Calculated properties

formula	space group	method	result	measured
Ba2AuO2F	#166	DFT-PBEsol	C33 43.27 GPa; C44 10.91 GPa; polycrystalline Poisson's ratio ν (Hill average) 0.393; polycrystalline longitudinal sound velocity 3.078 km/s; vt (polycrystal) 1.293 km/s; elastic-constant Debye temperature TD 155.8 K	-
B1 rubidium iodide	-	r2SCAN+D3	C33 31.5 GPa; C44 2.8 GPa; C66 2.8 GPa	C44 = 2.8 GPa (rock-salt)
BaHOBr	#186	optB88-vdW	C33 61.57 GPa; C44 3.95 GPa; polycrystalline Poisson's ratio ν (Hill average) 0.382; polycrystalline longitudinal sound velocity 3.265 km/s; vt (polycrystal) 1.428 km/s; elastic-constant Debye temperature TD 167.4 K	-
zinc-blende cadmium(II) selenide	#216	B3LYP	C33 58.5 GPa; C44 24.0 GPa; C66 24.0 GPa	-
helvine (Be3Mn4Si3O12S)	-	PBE0	C33 175 GPa; C44 56.3 GPa; C66 56.3 GPa	-
RbScHgBr6	P312	DFT-PBEsol	C33 10.64 GPa; C44 4.74 GPa; polycrystalline Poisson's ratio ν (Hill average) 0.371; polycrystalline longitudinal sound velocity 2.051 km/s; vt (polycrystal) 0.928 km/s; elastic-constant Debye temperature TD 94.37 K	-
NaCl-type lithium iodide	-	RPBE	C33 25.3 GPa; C44 13.3 GPa; C66 13.3 GPa	C44 = 13.5 GPa (single crystal, 298 K)
AuCuSn	#139	DFT-PBEsol	C33 179.1 GPa; C44 35.58 GPa; polycrystalline Poisson's ratio ν (Hill average) 0.358; polycrystalline longitudinal sound velocity 3.618 km/s; vt (polycrystal) 1.701 km/s; elastic-constant Debye temperature TD 218.5 K	-